Simulation summary

- KV3O7 (Pmmn): r2SCAN meta-GGA bulk modulus B0 35 GPa
- tetragonal Zn3P2 (001) on top of cubic Ge (100): r²SCAN+rVV10 with HSE06 band edges hole barrier from Zn3P2 into Ge -0.875 eV, electron barrier from Ge into Zn3P2 -0.374 eV
- interfacial Hf_Si in the abrupt model of SiO2 on Si(111), 0.49×10¹⁴ per cm²: r2SCAN meta-GGA (remark: a nearly equal site gives another shift; an idealized interface; this method failed its lab check) impurity energy at the interface relative to the Si interior -4.24 eV, ΔV_dopant (electron energy, SiO2 − Si) -0.09 eV
- Y5Ge2.25In0.75 (P6_3/mcm), random alloy: r2SCAN meta-GGA volume 26.2 Å^3/atom